First-principles data

- TiIn2Sn in Pbam: PET-OMat, harmonic, at constant volume, on a structure that the potential relaxed and DFT didn't harmonic heat capacity at 298 K by a learned potential 96.8 J/(mol K)
- Au2TiSi in Pmmn: PET-MAD, harmonic, at constant volume, on a structure that the potential relaxed and DFT didn't harmonic heat capacity at 298 K by a learned potential 91.2 J/(mol K)